{"compound": "ZrSc5N6", "space_group": "C2/m", "method": "r2SCAN", "shear modulus μ [GPa]": 173, "elastic modulus [GPa]": 412}